Computed values

Compound, Space group, Theory, Remark, Magnetic moment per formula unit [μB]
Y5CSe4, "I4/m, tetragonal", r2SCAN, -, 0.00
LiCuS, P4/nmm, r2SCAN, -, 0.00
Cu3Mn2Ti7O2, "Imma, orthorhombic", r2SCAN, -, 0.00
Ni4Pt4RuFe, "P4mm, tetragonal", mBEEF, another spin order may be lower, 7.51
Fe2NbSr3O9, "P-3m1, trigonal", PBEsol+SOC, -, 6.64
FeMoTi2, "Pmma, orthorhombic", r2SCAN, -, 0.00
Sc2CBi, "P63/mmc, hexagonal", PBEsol, -, 0.00
Nb3TiTe3I5, "R3m, rhombohedral", r²SCAN+rVV10, -, 0.00
MnZnBaSe3, "Cmcm, orthorhombic", r²SCAN+rVV10, -, 0.00
Fe3OF5, P21, r²SCAN+U, -, 0.00
Ag12RhWO16P2, "F23, cubic", r2SCAN, -, 5.00
NaInTe2, R-3m, r²SCAN+rVV10, -, 0.00
NbZrN2, "P63/mmc, hexagonal", r2SCAN, -, 0.00
FeOsBaO6, "P-31m, trigonal", r2SCAN, another spin order may be lower, 3.44
LaSBr, P21/c, r2SCAN, -, 0.00
Nb14VPt, P4/mmm, r2SCAN, -, 0.00